DFT results

Crystal; Symmetry; Theory; Remark; Result
cubic Laves phase YCo2; Fd-3m, cubic; HSE; -; total magnetic moment per formula unit 1.90 μB
FeRhCo2; P4/mmm, tetragonal; GGA-PBEsol; another spin order may be lower; magnetic moment 5.97 μB per formula unit
CaSi(BO3)2; R-3, rhombohedral; r²SCAN; -; magnetic moment 0.00 μB/formula unit
Ni6CoSb; P-6m2; r²SCAN; another spin order may be lower; total spin moment 4.57 μB per formula unit